DFT (r2SCAN) gives GaIrMgNi (#216) a second-order elastic constant C11 of 195 GPa, a second-order elastic constant C12 of 154 GPa and a second-order elastic constant C44 of 102 GPa.
DFT (r2SCAN) predicts that Ta3V2W (Cmmm) has a Ta-5d N(EF) per eV per Ta atom of 0.62, a V-3d N(EF) per eV per V atom of 0.98 and a W-5d N(EF) per eV per W atom of 0.55.
r²SCAN+U predicts that Ni2ScGeO6 (P1) has an average partial charge on nickel by Bader partitioning of 1.39 e, an average partial charge on scandium by Bader partitioning of 2.12 e, an average partial charge on germanium by Bader partitioning of 2.53 e and an average partial charge on oxygen by Bader partitioning of -1.24 e.
r²SCAN+rVV10 gives As₂InK₂Sr (#26) an imaginary part of the dielectric constant due to interband transitions at 3 eV of 8.7 and an imaginary part of the dielectric constant due to interband transitions at 5 eV of 6.2.
DFT (r2SCAN) predicts that a C₆Cs₂N₉Na(21-30) slab (#176) (outermost layer half a layer of N, subsurface C, CN (out of CN₂), N, NaN₀.₅ (out of NaN), N, C, CN (out of CN₂), Cs, 1.5 N (out of 2 N) and C, from the bulk band edges) has a CBM depth below vacuum of 1.6 eV.
r²SCAN+rVV10 predicts that CeK₂MgS₄ (#10) has a VB1–VB2 splitting of 0.05 eV.
RS-DDH predicts that selenium substituting for iodine (site 2 of 2) in I₆K₂ScTl (#146) (1 in 24) (remark: doubtful) has a calculated widest gap in the density of states around EF of 2.395 eV.
DFT (r2SCAN) gives AsN₂SZr₄ (#187) a modulus of the nitrogen nuclear quadrupole coupling e²Qq/h of 0.031 MHz, a max. NQR freq. (N) of 0.023 MHz, a Vzz(S) of 2.96 ×10²¹ V/m², a η of the EFG at S of 0.00, a modulus of the sulfur nuclear quadrupole coupling e²Qq/h of 4.97 MHz and a max. NQR freq. (S) of 2.49 MHz.
r²SCAN+rVV10 predicts that ordered Hg₀.₅Zn₀.₅Te (#26) has a G-modulus of 17.8 GPa, a Young's modulus E of 47.4 GPa, a ν of 0.33, a D_calc of 6.93 g/cm³, a K of 47.0 GPa and an elastic anisotropy (universal index) of 0.31.
DFT (r2SCAN) gives B₂H₄Li₂O₈ (#14) a r2SCAN band gap before spin-orbit correction of 4.46 eV.
hybrid DFT (HSE06) gives AlCoMg₂ (#194) a N(E) within ~0.2 eV of EF of 0.559 states/eV per atom, a Hill-averaged shear modulus GH of 30.87 GPa, a VRH Young's modulus of 81.97 GPa, a C11 of 129.0 GPa, a C12 of 74.41 GPa and a C13 of 60.11 GPa.
DFT (r2SCAN) gives Al₅Cu₇Zr (#44) a n(Zr 4d) per atom summed over filled states of 3.3, an occupied Zr 4d band center relative to the Fermi level of -2.12 eV, a n(Cu 3d) per atom summed over filled states of 9.7, an occupied Cu 3d band center relative to the Fermi level of -3.57 eV, a n(Al 3p) per atom summed over filled states of 2.5 and an occupied Al 3p band center relative to the Fermi level of -3.88 eV.